Pb5STe2Se2 in Imm2, orthorhombic | LAK | calculated band gap: 0.89 eV
rutile-like manganese(II) dicyanamide | HSE | calculated band gap: 4.91 eV
Rb3Mg2ZnAs3 in Pmmn | HSE06+D3 | calculated band gap: 1.80 eV
Mg8PtBi2 in C2/m, monoclinic | HSE | calculated band gap: 0.00 eV
Th2Au3Zn in Imm2, orthorhombic | r²SCAN | calculated band gap: 0.00 eV
Cu2CoSeO6 in P-1, triclinic | HSE | calculated band gap: 1.97 eV
KNaIn2As2 in Cm, 1 + 1 superlattice | MS0 | calculated band gap: 0.46 eV
LiSc(CN2)2 in Pbcn, orthorhombic | r²SCAN | calculated band gap: 3.23 eV
LaSnBr5 in P2_1/m, monoclinic | r²SCAN+rVV10 | calculated band gap: 2.77 eV
TiTa2NiSi4 in Pmm2, at 1.5 GPa | r²SCAN (remark: doubtful: it relaxed to a cell whose proportions differ from the given one's by over 8%) | calculated band gap: 0.00 eV
Sc2TeSe2 in Immm, orthorhombic | HSE | calculated band gap: 1.33 eV
KGd2CuSe4 in Cmcm, orthorhombic | HSE | calculated band gap: 1.66 eV
DyHO2 in P2_1/m, monoclinic | OFR2 | calculated band gap: 0.52 eV
Ti3NbMn2 in P4/mmm | r²SCAN | calculated band gap: 0.00 eV
Ni3AuSn2Sb in Cm, monoclinic, +3% biaxial strain in the (001) plane, other dimensions held | HSE | calculated band gap: 0.00 eV
C18H28F6O6Zn in P-1, triclinic | r²SCAN+rVV10 | calculated band gap: 3.18 eV
KAgNi2F6 in P4/mmm, tetragonal | r²SCAN+U | calculated band gap: 3.50 eV
wurtzite ZnS in P63mc, on the r2SCAN structure | HSE | calculated band gap: 3.43 eV; vs experimental value: band gap 3.91 eV (2H, 2 K, gap at Gamma)
SiC6N4H8F6 in Cmmm, orthorhombic | HSE | calculated band gap: 4.52 eV
Sc3S2 in R-3m, rhombohedral | HSE | calculated band gap: 0.00 eV
Pt3AgSi6 in R-3m, rhombohedral | HSE | calculated band gap: 0.00 eV
Cu2SiSeS2 in Imm2, orthorhombic | HSE | calculated band gap: 1.27 eV
Y8Ru in P-62m, hexagonal | r²SCAN | calculated band gap: 0.00 eV
LiSm2YTe5 in C2/m, monoclinic | r²SCAN (remark: 4f levels left out) | calculated band gap: 0.92 eV
MnNiV2O7 in C2 | HSE (remark: not the ground state; doubtful: it relaxed to a cell whose proportions differ from the given one's by over 8%) | calculated band gap: 3.01 eV
Li3Y3TiS8 in R-3m, rhombohedral | HSE | calculated band gap: 2.12 eV
HfPt8 in I4/mmm, tetragonal | WC | calculated band gap: 0.00 eV
MgCdHg2Se4 in P3m1, trigonal, -2% biaxial strain in the (0001) plane | r²SCANh | calculated band gap: 0.57 eV
BaYb2NiO5 in Immm, orthorhombic | HSE | calculated band gap: 3.58 eV
CdZn3SeTe2S in Pm | HSE | calculated band gap: 1.34 eV
LaBi2O4Br in P4/mmm, tetragonal | rMS-RPBEl | calculated band gap: 1.39 eV
CaScGe2 in Amm2, orthorhombic | TPSS | calculated band gap: 0.00 eV